DFT results

1. CaAl₂P₂ [No. 194], interstitial hydrogen atom: r2SCAN volume that one added H atom takes up 6.1 Å³, change of the cell's net moment with one H atom added 0.00 μB